At the r2SCAN+D4 level, rocksalt europium(II) oxide shows a formation energy of -3.09 eV/atom. Experimentally, it has a formation enthalpy of -587.4 kJ/mol, or -3.044 eV/atom (rock-salt, 298 K).
At the HSE06+SOC level, electrons in Te2O3F2 (P-1) shows a Seebeck coefficient at 900 K (doping 1e+18 per cm³) of -724 μV/K, a Seebeck coefficient at 900 K (doping 1e+19 per cm³) of -526 μV/K, a Seebeck coefficient at 900 K (doping 1e+20 per cm³) of -330 μV/K and a Seebeck coefficient at 900 K (doping 1e+21 per cm³) of -145 μV/K.
According to r²SCAN, tetragonal VCoIr6 (P4/mmm, tetragonal) has a volume of 13.7 Å³/atom.
At the r2SCAN+U level, quadruple perovskite SmCu3Mn4O12 (Im-3) (remark: metallic, and in good metals electrons carry most of the heat) shows a bulk over shear modulus of 2.01, a longitudinal sound speed of 7.48 km/s, a transverse sound speed of 4.09 km/s, a mean sound speed of 4.56 km/s, a Debye temperature of 638 K and a minimum lattice thermal conductivity of 1.9 W/(m K).